{"compound": "K5AmO6", "space_group": "C2/m, monoclinic", "method": "r2SCAN", "atomic volume [Å³ per atom]": 17.8}
{"compound": "SiP2O6F2", "space_group": "P-3", "method": "rev-vdW-DF2", "atomic volume [Å³ per atom]": 11.5}
{"compound": "ZrS2", "space_group": "P6_3mc, hexagonal", "method": "r2SCAN+rVV10", "atomic volume [Å³ per atom]": 23.1}
{"compound": "Li2Y2FeS5", "space_group": "P-1, triclinic", "method": "r2SCAN", "atomic volume [Å³ per atom]": 21.3}
{"compound": "SrRh2", "space_group": "Fd-3m", "method": "r2SCAN", "atomic volume [Å³ per atom]": 19.0}
{"compound": "ZrPtIn5", "space_group": "P4/mmm, tetragonal", "method": "PET-MAD-S 1.6 (machine-learned potential)", "atomic volume [Å³ per atom]": 22.3}
{"compound": "BaAgZn2Ga", "space_group": "Imm2, orthorhombic", "system": "under an applied pressure of 2 GPa", "method": "HSE06", "atomic volume [Å³ per atom]": 22.4}
{"compound": "MnPd4Cu3", "space_group": "P4/mmm", "method": "LDA", "atomic volume [Å³ per atom]": 12.8}